Calculated properties

At the DFT (r2SCAN) level, Lu3BO6 [Cmc21] shows a highest principal lattice thermal conductivity (LTC) at room temperature from an r2SCAN phonon BTE calculation of 7.85 W m⁻¹ K⁻¹.
According to DFT (r2SCAN), PdF2-type cobaltous fluoride (temperature: 300) (remark: without scattering by spins) has a highest principal lattice thermal conductivity (LTC) at room temperature from an r2SCAN phonon BTE calculation of 5.39 W m⁻¹ K⁻¹, an average LTC at room temperature excluding isotope scattering, from r2SCAN Boltzmann transport calculations of 5.39 W m⁻¹ K⁻¹, a lattice thermal conductivity along the a axis at room temperature from the Boltzmann transport equation with r2SCAN of 5.39 W m⁻¹ K⁻¹, a b-axis κl at room temperature obtained by solving the BTE with the r²SCAN functional of 5.39 W m⁻¹ K⁻¹ and a r2SCAN BTE lattice thermal conductivity along c at room temperature of 5.39 W m⁻¹ K⁻¹.